trigonal BaMnPoO6 (P312)
functional: r²SCAN
Mn NQCC (absolute value): 4.00 MHz
highest Mn NQR frequency: 1.20 MHz
main component Vzz of the EFG tensor at Po: 9.78 ×10²¹ V/m²
EFG asymmetry (Po): 0.05
main component Vzz of the EFG tensor at O: 9.78 ×10²¹ V/m²
EFG asymmetry (O): 0.85

tetragonal Ni4In2N (I4/mmm)
functional: r²SCAN
N NQCC (absolute value): 0.508 MHz
highest N NQR frequency: 0.381 MHz

K2Cu2ThS4 (C2/m)
functional: r²SCAN
Cu NQCC (absolute value): 6.01 MHz
highest Cu NQR frequency: 3.29 MHz
main component Vzz of the EFG tensor at Th: 14.0 ×10²¹ V/m²
EFG asymmetry (Th): 0.17
Th NQCC (absolute value): 1054 MHz
highest Th NQR frequency: 314 MHz

tetragonal Zr2MoNi (P4/mmm)
functional: r²SCAN
Mo NQCC (absolute value): 3.46 MHz
highest Mo NQR frequency: 1.04 MHz
main component Vzz of the EFG tensor at Ni: -3.20 ×10²¹ V/m²
EFG asymmetry (Ni): 0.00
Ni NQCC (absolute value): 12.5 MHz
highest Ni NQR frequency: 6.26 MHz